DFT results

[r2SCAN-L] Al2SrTe4 in I422, biaxially strained by -2.25% in the (001) plane: energy relative to the unstrained cell = 6.092 meV/atom, mean in-plane stress, positive in tension = -1.250 GPa